Computed values

crystal; symmetry; case; functional; result
LaNiIn3; Pnma; -; r2SCAN; density of electronic states at ε_F 0.45 per eV per atom
Sc3SBr7; P3m1; -; HSE06; calculated band gap 3.6 eV
Zr2Pd4Pt; C2/m; -; r2SCAN; mean atomic volume 17 Å^3/atom
Nb5Pt3; Cmmm; -; r2SCAN; density of electronic states at ε_F 0.70 per eV per atom
K3Y2AcSe6; C2/m; -; r2SCAN+rVV10; "EFG tensor eigenvalue V_zz for Y 0.98 ×10²¹ V/m²; η_Q(Y) 0.02; EFG tensor eigenvalue V_zz for Ac 13.4 ×10²¹ V/m²; η_Q(Ac) 0.01"
Na2NbSe3; P-1; -; r2SCAN+rVV10; total magnetic moment per atom 0.2 Bohr magnetons per atom
A15 Mo3Si; Pm-3n; zinc-on-molybdenum substitution (Zn_Mo), substituted fraction x = 1/24; HSE06; substitution energy 2.0 eV
ZrCuAl2; P4/mmm; -; PET-MAD-S 1.6 (machine-learned potential); "c44 90.36 GPa; Poisson's ratio from the Hill-averaged bulk and shear moduli 0.228; isotropic aggregate V_P 6.088 km s⁻¹; aggregate shear-wave velocity V_S 3.616 km s⁻¹; Debye temperature derived from elastic moduli 472.6 K"